DFT results

## cubic TaWCr4 (F-43m), neutral Ta vacancy (V_Ta), 24-atom cell, from the pure elements
DFT-HSE06 results
remark: doubtful: it includes the strain energy of another functional's geometry
formation energy E_f: 3.99 eV

## cubic K4MnCl6 (Im-3m), neutral Mn vacancy (V_Mn), 44-atom cell, from the pure elements
DFT-r2SCAN results
formation energy E_f: 4.91 eV

## Hf3AlC2 MAX phase (P6_3/mmc), neutral Al vacancy (V_Al), 36-atom cell, from the pure elements
DFT-PBEsol results
formation energy E_f: 2.98 eV

## trigonal In5AlAs6 (P31m), neutral As vacancy (V_As) (site 3 of 3), 36-atom cell, from the pure elements
DFT-HSE06 results
remark: doubtful: it includes the strain energy of another functional's geometry
formation energy E_f: 3.09 eV

## tetragonal ordered Zr0.25Ti0.75Pd3 (P4/mmm), neutral Pd vacancy (V_Pd) (site 3 of 5), 32-atom cell, from the pure elements
MACE-MPA-0 (machine-learned potential) results
formation energy E_f: 2.22 eV

## GaSn2TaO6 (R3), neutral Ta vacancy, Ta-rich
DFT-r2SCAN results
formation energy E_f: 9.75 eV

## monoclinic Pb4(CO3)Cl6·H2O (P2_1/m), neutral H vacancy (V_H), H-rich
r²SCAN+rVV10 results
formation energy E_f: 3.05 eV

## orthorhombic TaNb2MoS8 (Pmm2), neutral Nb interstitial (Nb_i), 24-atom cell, from the pure elements
SevenNet-l3i5 (machine-learned potential) results
remark: doubtful: it includes the strain energy of another functional's geometry
formation energy E_f: -1.42 eV

## BaCo(PO4)2 (C2/m), neutral P vacancy, P-rich
r²SCAN+U results
formation energy E_f: 8.86 eV

## Sc2HfRu3 (P4/mmm), neutral H interstitial, 24-atom cell, from the pure elements
DFT-PBEsol results
formation energy E_f: -0.83 eV

## monoclinic GeSe (Cm), neutral Ge vacancy (V_Ge) (3-fold site), 30-atom cell, Ge-rich
DFT-r2SCAN results
formation energy E_f: 0.62 eV

## hexagonal perovskite Ba3NiIr2O9, neutral O vacancy (V_O), site 12k at 0.17 0.34 0.58, O-rich
r²SCAN+U results
formation energy E_f: 3.01 eV

## hexagonal Zr6MnSn2 (P-62m), neutral Zr on the Sn site (Zr_Sn), 27-atom cell, from the pure elements
DFT-PBEsol results
formation energy E_f: 1.92 eV

## tetragonal MgPt2Ni (P4/mmm), neutral Ni vacancy (V_Ni), 32-atom cell, from the pure elements
PET-OMat-S (machine-learned potential) results
formation energy E_f: 0.95 eV

## orthorhombic KY2CuS4 (Cmcm), neutral S vacancy (V_S), S-rich
DFT-r2SCAN results
formation energy E_f: 3.92 eV

## Zn4Te3Se (P-43m), neutral Zn vacancy, Zn-rich
r²SCAN+rVV10 results
formation energy E_f: 2.62 eV

## Ti10CuSb5 (C2), neutral Cu-on-Ti antisite (6-fold site), 32-atom cell, from the pure elements
DFT (LDA) results
remark: doubtful: it includes the strain energy of another functional's geometry
formation energy E_f: 1.58 eV

## cubic Cu7BiO12 (Im-3), neutral Bi on the Cu site (Bi_Cu) (4-fold site), 40-atom cell, from the pure elements
DFT-HSE06 results
remark: doubtful: it includes the strain energy of another functional's geometry
formation energy E_f: -1.12 eV

## monoclinic Li2ScMnS4 (P2/m), neutral S vacancy (V_S) (next to 3 Li, 2 Mn and 1 Sc), 32-atom cell, from the pure elements
r²SCAN+rVV10 results
remark: doubtful: it includes the strain energy of another functional's geometry
formation energy E_f: 1.44 eV

## tetragonal Co2WSi3 (P-4m2), neutral Co on the Si site (Co_Si) (site 2 of 3), 24-atom cell, from the pure elements
DFT-r2SCAN results
formation energy E_f: 2.70 eV

## rhombohedral CaMg2Pt9 (R-3m), neutral Pt vacancy (V_Pt) (6-fold site), 36-atom cell, from the pure elements
PET-MAD-S 1.6 (machine-learned potential) results
formation energy E_f: 1.66 eV

## GaAl5PAs5 (Pmm2), neutral As vacancy (site 4 of 5), 24-atom cell, from the pure elements
DFT-r2SCAN results
formation energy E_f: 4.31 eV

## trigonal Hf4ZrS9Te (P3m1), neutral S vacancy (V_S) (site 5 of 9), 45-atom cell, from the pure elements
PET-OMat-S (machine-learned potential) results
remark: doubtful: it includes the strain energy of another functional's geometry
formation energy E_f: 3.41 eV

## trigonal Zr2O (P-31m), neutral O vacancy (V_O) (site 1 of 2), 27-atom cell, Zr-rich
DFT (LDA) results
remark: doubtful: it includes the strain energy of another functional's geometry
formation energy E_f: 0.23 eV

## Ba2NbWO6 (Fm-3m), neutral O vacancy, O-rich
r²SCAN+U results
formation energy E_f: 6.36 eV

## rhombohedral In4Al3PAs6 (R3m), neutral As vacancy (V_As) (site 4 of 6), 42-atom cell, from the pure elements
DFT-HSE06 results
remark: doubtful: it includes the strain energy of another functional's geometry
formation energy E_f: 2.78 eV

## tetragonal Ba2FeBiO6 (I4/mmm), neutral O vacancy (V_O), 30-atom cell, from the pure elements
DFT-r2SCAN results
remark: not the ground state
formation energy E_f: 1.11 eV

## orthorhombic Ca5InGa2 (Fmmm), neutral Ca interstitial (Ca_i), 32-atom cell, from the pure elements
PET-OMat-S (machine-learned potential) results
formation energy E_f: 0.91 eV

## monoclinic Ca3IrO6 (P2_1/c), neutral O vacancy (V_O), site 4e at 0.4 0.22 0.07, O-rich
DFT-r2SCAN results
formation energy E_f: 3.34 eV

## monoclinic ordered Sn0.5Ge0.5 (Cm), neutral Li interstitial (Li_i), 36-atom cell, Sn-rich
MACE-MPA-0 (machine-learned potential) results
formation energy E_f: -0.30 eV

## tetragonal La2Y4Sn3O2 (I4/mmm), neutral Y on the Sn site (Y_Sn) (8-fold site), 33-atom cell, from the pure elements
DFT-HSE06 results
remark: doubtful: it includes the strain energy of another functional's geometry
formation energy E_f: 6.46 eV

## orthorhombic ordered PbS0.75Se0.25 (Fmm2), neutral Se on the Pb site (Se_Pb) (next to 4 S and 2 Se), 32-atom cell, from the pure elements
SevenNet-l3i5 (machine-learned potential) results
formation energy E_f: 2.12 eV